DFT results

| compound | method | remark | S_vib(300 K) [k_B per atom] | zero-point energy [meV atom⁻¹] |
|---|---|---|---|---|
| amorphous Ta71Al17Y12 oxide | r2SCAN+rVV10 | a learned potential made the glass | 2.37 | 73.3 |